Simulation summary

Compound, Symmetry, Theory, Result
CsPd3TlPb4, "P6/mmm, hexagonal", r2SCAN meta-GGA, density 9.01 g/cm³; energy above competing phases 40 meV/atom; cohesive energy 3.18 eV/atom; states at Fermi level 0.55 per eV per atom
NdRhSn2, "Cmcm, orthorhombic", r2SCAN meta-GGA, density 8.78 g/cm³; energy above competing phases 15 meV/atom; states at Fermi level 0.36 per eV per atom
Rb2MnF5, "P4/mmm, tetragonal", r2SCAN meta-GGA, density 3.53 g/cm³; energy above competing phases -22 meV/atom; cohesive energy 4.16 eV/atom
Na3Mn(CO3)As, "P21, monoclinic", r2SCAN meta-GGA, density 3.00 g/cm³; energy above competing phases 65 meV/atom; cohesive energy 4.24 eV/atom